hybrid DFT (HSE06) predicts that InGePS [P6_3mc, hexagonal] has a minimum direct CB1–CB2 splitting near the CBM (HSE06, up to 5 eV) of 0.00 eV and a HSE06 limited electron DOS mass of 0.73 m0.